{"compound": "NiRhF6", "space_group": "#148", "system": "at 300 K", "method": "r²SCAN+U", "frequency ω at which the normalized cumulative κL of 100 nm grains reaches 50% [cm^-1]": 80, "frequency ω at which the normalized cumulative κL of 100 nm grains reaches 90% [cm^-1]": 194}
{"compound": "Th2PON", "space_group": "#156", "system": "at 600 K", "method": "DFT-r2SCAN", "frequency ω at which the normalized cumulative κL of 100 nm grains reaches 50% [cm^-1]": 76, "frequency ω at which the normalized cumulative κL of 100 nm grains reaches 90% [cm^-1]": 154}
{"compound": "B11 TiAu", "space_group": "P4/nmm", "system": "at 600 K", "method": "DFT-r2SCAN", "frequency ω at which the normalized cumulative κL of 100 nm grains reaches 50% [cm^-1]": 62, "frequency ω at which the normalized cumulative κL of 100 nm grains reaches 90% [cm^-1]": 219}
{"compound": "Sr2Pd3O8", "space_group": "C2/m", "system": "at 300 K", "method": "DFT-r2SCAN", "frequency ω at which the normalized cumulative κL of 100 nm grains reaches 50% [cm^-1]": 85, "frequency ω at which the normalized cumulative κL of 100 nm grains reaches 90% [cm^-1]": 230}